Calculated properties

Within r²SCAN, Ac2PuN4 (No. 139) is found to have a net magnetic moment μ of 0.29 μB/atom. Within r2SCAN with spin–orbit coupling, Fe2Pd2Au (C2/m) is found to have a μ_orb of Au (spins ∥ b) of 0.037 μ_B. Within r²SCAN, ScNi4P3 (P4/mmm) is found to have a K0 of 180 GPa. Within r2SCAN+rVV10, K4CdP2 (No. 166) (temperature: 300 K) is found to have a κL along a in a single 100 nm grain of 1.2 W/m-K, an intragrain lattice thermal conductivity along b for a grain size of 100 nm of 1.2 W/m-K and an intragrain lattice thermal conductivity along c for a grain size of 100 nm of 1.0 W/m-K. Within r²SCAN, ScAg2In (Fm-3m) is found to have an In 5p PDOS per atom integrated over occupied states of 2.9 and a barycentre of the filled part of the In 5p band referenced to the Fermi energy of -2.77 eV. C27H28AsI2PPd (No. 1) was studied in r2SCAN+rVV10, where its formation energy per atom equals -0.03 eV atom⁻¹. Within r²SCAN, Mg6In5Bi (No. 71) is found to have a ρλ along the worst axis of 12.3 ×10⁻¹⁶ Ω m². Within HSE12, the (110) face of Hf2FeCu (No. 123) (4.4 Å thick) is found to have a D(E) averaged from about 0.2 eV below to about 0.2 eV above EF of 0.435 states/eV per atom, a near-EF spin polarization of 3.08 % and a maximum atom-resolved spin moment of 2.348 μ_B. Within r2SCAN+rVV10, Ba8ZrTi7O24 (No. 107) is found to have a calculated density of 6.09 g cm⁻³, a formation energy ΔEcp relative to the most competing phases of 4 meV atom⁻¹ and a cohesive energy per atom of 6.67 eV atom⁻¹. Within DSH, GdInO3 (No. 156) (periodic 1/1 multilayer) is found to have a calculated E_gap of 3.95 eV. Tl2Hg2PdCl8 (No. 12) was studied in GW (G₀W₀@r2SCAN), where its calculated Eg (direct) equals 3.68 eV, its Z_VBM equals 0.75, its quasi-particle pole strength at the conduction band bottom equals 0.77, its calculated SOC-corrected band gap equals 3.60 eV and its calculated direct gap Eg,dir with spin-orbit coupling included equals 3.62 eV. Within AMSET without the carriers' screening of phonons (r2SCAN's bands fitted to HSE06's, with spin-orbit coupling), Zn5Se4S (No. 82) (temperature: 900, bands: hse06, carriers: holes, doping: 19) is found to have a S (AMSET, p = 10¹⁹ cm⁻³, T = 900 K) of 479 μV K⁻¹, an AMSET-calculated p-type power factor maximized over carrier concentration at 900 K of 13.9 μW/(cm K²), a (S²σ)_max for hole doping along the highest-PF axis (AMSET, T = 900 K) of 15.0 μW/(cm K²), a ratio of the maximum p-type power factor along the best axis to the worst-axis power factor at the same carrier concentration (AMSET, 900 K) of 1.1 and a dimensionless figure of merit at 900 K, optimized over hole concentration, for an assumed phonon thermal conductivity of 0.73. Mg2ZrNi9 (R-3m) was studied in r²SCAN, where its Zr-4d N(EF) per eV per Zr atom equals 0.63 and its Ni-3d N(EF) per eV per Ni atom equals 0.77. BaSrGa4O8 (No. 44) (temperature: 600 K) was studied in r²SCAN, where its 3rd-order/2nd-order force ratio in percent for thermal displacements with classical statistics equals 25, its percentage of the inverse lifetime of heat-carrying phonons due to four-phonon collisions equals 24 and its 100 × κC/(κP + κC) equals 39. Within r²SCAN, La3CuIn3Ge2 (No. 189) is found to have a Bader partial charge averaged over La sites of 1.38 e, a Bader partial charge averaged over Cu sites of -0.61 e, a Bader partial charge averaged over In sites of -0.28 e and a Bader partial charge averaged over Ge sites of -1.34 e. NaMg2AlF8 (No. 65) was studied in HSE06, where its calculated Eg (direct) equals 9.28 eV and its calculated SOC-corrected band gap equals 9.28 eV. Electron transport in Cu2CdSiSe4 (No. 121) was studied in HSE06 with spin–orbit coupling, where its maximum PF/τ at 300 K equals 1.5 ×10¹⁰ W/(m K² s), its maximum PF/τ at 600 K equals 4.0 ×10¹⁰ W/(m K² s) and its maximum PF/τ at 900 K equals 9.8 ×10¹⁰ W/(m K² s). Within r2SCAN+rVV10, amorphous 69.3SiO2–19.6Y2O3–11.1La2O3 (mol%) (remark: a learned potential made the glass; this method failed its lab check; its conductivities tend to be low) is found to have an AF thermal conductivity at 100 K of 0.378 W/m-K, an AF thermal conductivity at 150 K of 0.496 W/m-K, an AF thermal conductivity at 200 K of 0.575 W/m-K, an AF thermal conductivity at 250 K of 0.630 W/m-K, an AF thermal conductivity at 400 K of 0.725 W/m-K and an AF thermal conductivity at 500 K of 0.758 W/m-K. Within HSE06 with spin–orbit coupling, electrons in K2PdF6 (P-3m1) is found to have a thermoelectric power at 300 K and a carrier density of 1e+18 cm⁻³ of -786 μV K⁻¹, a thermoelectric power at 300 K and a carrier density of 1e+19 cm⁻³ of -588 μV K⁻¹, a thermoelectric power at 300 K and a carrier density of 1e+20 cm⁻³ of -390 μV K⁻¹ and a thermoelectric power at 300 K and a carrier density of 1e+21 cm⁻³ of -192 μV K⁻¹. KHgF4 (No. 140) was studied in r²SCAN, where its E above hull equals 0.0 meV atom⁻¹, its cohesive energy per atom equals 2.74 eV atom⁻¹, its calculated density equals 5.21 g cm⁻³ and its DFT+SOC formation energy equals -1.946 eV atom⁻¹. P6_3/mmc Ho(10-10) on a F-43m ZnS(100) substrate was studied in r2SCAN+rVV10, where its minimum interfacial distance equals 2.70 Å and its interface dipole barrier equals -2.57 eV. Within r2SCAN+U shifted to the HSE06 gap, MgCr2O4 (No. 63) is found to have a photon energy hν at the 1 per micron onset of direct absorption of 4.53 eV, a calculated E_onset − Eg of 0.11 eV, a photon energy hν at the 10 per micron onset of direct absorption of 4.97 eV, an absorption coefficient at 589 nm from direct transitions of 0.00 per μm and an ideal solar cell efficiency for a 0.5 μm thick absorber with direct absorption only of 0.0 %. YZnCl5 (No. 15) was studied in r2SCAN+rVV10, where its ΔE(VB1–VB2) equals 0.00 eV. Within r²SCAN, Ta5Nb2W5 (No. 12) (remark: metallic, and in good metals electrons carry most of the heat) is found to have a Pugh's ratio B/G of 3.57, a longitudinal sound velocity vL of 4.50 km/s, a transverse wave speed cT of 2.04 km/s, an average sound velocity of 2.29 km/s, a θ_Debye of 266 K and a minimum lattice thermal conductivity of 0.72 W/m-K.